La2CoRhO6 [R-3] was studied in HISS (remark: another spin order may be lower), where its magnetic moment per formula unit equals 4.0 μB.
Within r2SCAN+rVV10, Cu2WS4 [P-42m] is found to have a magnetic moment per formula unit of 0.00 μB.
Within PBEsol+SOC, monoclinic VAgSrTe₃ [P2₁/m, No. 11] is found to have a magnetic moment per formula unit of 2.04 μB.
Within HSE06 hybrid DFT, orthorhombic GaCrSe₃ [Cmc2₁, No. 36] (remark: other calculations of this phase find no net moment) is found to have a magnetic moment per formula unit of 3.0 μB.
Y2VMnC3 [Cm] was studied in r2SCAN meta-GGA, where its magnetic moment per formula unit equals 0.00 μB.
monoclinic Nb₂MnPb₃O₉ [Cm, No. 8] was studied in r2SCAN meta-GGA (remark: another spin order may be lower), where its magnetic moment per formula unit equals 5.00 μB.
VPdTe4 [Cm] was studied in HSE06 hybrid DFT (remark: other calculations of this phase find no net moment), where its magnetic moment per formula unit equals 1.02 μB.
Within r2SCAN meta-GGA, Sr2Hg [P4/mmm] is found to have a magnetic moment per formula unit of 0.00 μB.
Within r2SCAN meta-GGA, orthorhombic ZrCrO₅ [Pnma, No. 62] is found to have a magnetic moment per formula unit of 0.00 μB.
monoclinic Hf₄KRbSb₄ON [P2/m, No. 10] was studied in r2SCAN meta-GGA, where its magnetic moment per formula unit equals 0.00 μB.
Within r2SCAN meta-GGA, ZrFe6P4 [P-6m2] is found to have a magnetic moment per formula unit of 0.00 μB.
Within HSE06 hybrid DFT, trigonal VWTa₂Te₈ [P3m1, No. 156] (remark: doubtful: the k-mesh, or the interpolation on it, may be too coarse; another spin order may be lower) is found to have a magnetic moment per formula unit of 2.04 μB.
Within DFT (PBEsol), orthorhombic FeCaBa₂O₄ [Pmmm, No. 47] (remark: another spin order may be lower) is found to have a magnetic moment per formula unit of 3.43 μB.
KMgBe2F8 [P-1] was studied in r2SCAN meta-GGA, where its magnetic moment per formula unit equals 1.00 μB.
orthorhombic InSmS₃ [Pnma, No. 62] was studied in r2SCAN+rVV10 (remark: 4f moments left out), where its magnetic moment per formula unit equals 0.00 μB.
Within r2SCAN+rVV10, tetragonal In₇AuTe₄Se₁₆ [I4̄, No. 82] is found to have a magnetic moment per formula unit of 0.00 μB.
HfMnAu4 [P4/mmm] was studied in HSE12s, where its magnetic moment per formula unit equals 4.46 μB.
KRbCoF6 [F-43m] was studied in TASK (remark: another spin order may be lower), where its magnetic moment per formula unit equals 5.00 μB.
Within DFT (PBE), orthorhombic In₂NiLa [Cmcm, No. 63] is found to have a magnetic moment per formula unit of 0.00 μB.
Ga3O2N [Cmce] was studied in r2SCAN meta-GGA, where its magnetic moment per formula unit equals 0.00 μB.
Within r2SCAN meta-GGA, monoclinic VNaO₃ [Pc, No. 7] is found to have a magnetic moment per formula unit of 0.00 μB.
Within DFT-LDA, hexagonal Mn₄Nb₃HfGe₄ [P6̄2m, No. 189] (remark: the magnetic order is undecided) is found to have a magnetic moment per formula unit of 0.02 μB.
Within r2SCAN meta-GGA, monoclinic NiCuS₄ [P2₁/c, No. 14] is found to have a magnetic moment per formula unit of 0.00 μB.
Within DFT-LDA, Mn2V2Cr3Ru [Pmmm] (remark: another spin order may be lower) is found to have a magnetic moment per formula unit of 1.57 μB.